Calculated properties

compound; space group; method; theoretical density [g/cm³]; energy relative to competing phases [meV per atom]; cohesive energy [eV per atom]
GeVO4; I4_1md; r2SCAN; 5.44; 3; 5.54
K3FeO4; I-42m; PBE; 2.53; 17; 3.92